Simulation summary

Formula  Space group  Theory  Volume [Å³ per atom]
N1 P1 W1  Pnma, orthorhombic  HSE  12.2